According to r²SCAN, AgS (Cmcm) has an Im ε$_{inter}$ at ħω = 3 eV of 3.5 and an Im ε$_{inter}$ at ħω = 5 eV of 4.2.
According to r2SCAN+SOC, negative charge carriers (e⁻) in CuCo$_4$GaS$_8$ (F-43m, #216) (remark: The undoped crystal's own electrons and holes change the coefficient by 10 μV/K or more up to 10¹⁸ per cm³ at 600 K and up to 10¹⁹ at 900 K, and the second set's often at heavier doping and lower temperature too. Those values hang on the gap, and on giving electrons and holes the same relaxation time. r2SCAN usually makes a gap too narrow. HSE06 gives these bands a gap of 1.56 eV) has a S (900 K, doping 1e+18 cm⁻³) of -411 μV K⁻¹, a S (900 K, doping 1e+19 cm⁻³) of -501 μV K⁻¹, a S (900 K, doping 1e+20 cm⁻³) of -404 μV K⁻¹ and a S (900 K, doping 1e+21 cm⁻³) of -212 μV K⁻¹.